Simulation summary

KCu(HSeO3)2Cl (P2/c) was studied in r2SCAN, where its energy separation to the next valence band of the same spin equals 0.41 eV.